Computed values

K$_{2}$HgSnSe$_{4}$ in I$\bar{4}$2m | crystal optics for second-harmonic generation (r2SCAN+rVV10's bands, shifted to HSE06's gap) | shortest phase-matched second-harmonic wavelength 529 nm | birefringence at a wavelength of 10600 nm 0.436